{"formula": "GeSiAsP", "sg": "P3m1, No. 156", "case": "calculated at 300 K", "xc": "r2SCAN+rVV10", "wavenumber below which vibrational modes carry 50% of the heat current [cm-1]": 69, "wavenumber below which vibrational modes carry 90% of the heat current [cm-1]": 159}
{"formula": "cuspidine-type Gd4Ga2O9", "case": "calculated at 300 K", "xc": "DFT-r2SCAN", "wavenumber below which vibrational modes carry 50% of the heat current [cm-1]": 34, "wavenumber below which vibrational modes carry 90% of the heat current [cm-1]": 89}